Calculated properties

Crystal, Symmetry, Theory, Remark, Result
WO3, No. 122, hybrid DFT (HSE06), -, total magnetic moment 0.00 μB/formula unit
BaSb3, No. 12, r²SCAN+rVV10, -, total spin moment per formula unit 0.00 μB
V2SeS3, No. 12, r²SCAN+rVV10, -, net magnetic moment per formula unit 2.0 μB
Nb2O4BrCl, No. 31, DFT (r2SCAN), -, total magnetic moment per formula unit 0.00 μB
SnInCl3, No. 148, vdW-DF-cx, -, net magnetic moment 0.00 μB per formula unit
Mn3Y2Si5, No. 128, DFT (r2SCAN), -, net moment per formula unit 1.75 μB
Pd3La3O11, No. 201, DFT (r2SCAN), -, magnetic moment 1.00 μB per formula unit
GaInTe2, No. 160, HSE06+D3, -, total magnetic moment per formula unit 0.00 μB
W2Ir3Co3, Amm2, TPSS, another spin order may be lower, total spin moment 1.92 μB/formula unit
FeTiF8, Pmn21, r²SCAN+U+rVV10, -, total magnetic moment per formula unit 0.00 μB
Y3PtAg2, P-3m1, DFT (r2SCAN), -, magnetic moment 0.00 μB/formula unit
KIr(SO4)2, C2/m, DFT (r2SCAN), -, net magnetic moment 0.00 μB per formula unit
TmNaF4, No. 31, DFT (r2SCAN), 4f moments left out, total spin moment 0.00 μB per formula unit
Mn5LiO8, No. 119, DFT (r2SCAN), -, magnetic moment per formula unit 4.73 μB
Co5Gd2B4, No. 69, DFT (r2SCAN), -, net magnetic moment 13.61 μB/formula unit
AgCl, Pm-3m, r²SCAN+rVV10, -, net moment 0.00 μB/formula unit
Ni7Pt2Fe2Mn, No. 47, revPBE, another spin order may be lower, net magnetic moment per formula unit 14.6 μB
USbTe, No. 129, DFT (LDA), -, net moment per formula unit 2.49 μB
PtNbGe, No. 62, DFT (r2SCAN), -, total spin moment per formula unit 0.00 μB
YNaGe, No. 194, DFT (r2SCAN), -, net magnetic moment 0.00 μB/formula unit
Be3P2, No. 72, DFT (r2SCAN), -, net moment per formula unit 0.00 μB
Sc2Ni2N3I3, P-6m2, HSEsol, another spin order may be lower, net magnetic moment 1.55 μB/formula unit
Tc2Ti2Ba3O11, No. 35, r²SCAN+U, -, magnetic moment per formula unit 0.00 μB
AuMnF6, No. 148, DFT (PBEsol), another spin order may be lower, net magnetic moment per formula unit 2.0 μB